Simulation summary

## Sr3YNi2O8 (space group Amm2)
r2SCAN+U results
energy above the convex hull: 31 meV/atom
density of states at the Fermi level: 0.07 per eV per atom
bare electronic specific heat coefficient γ: 2.2 mJ/(mol K²)
mass density: 5.71 g/cm^3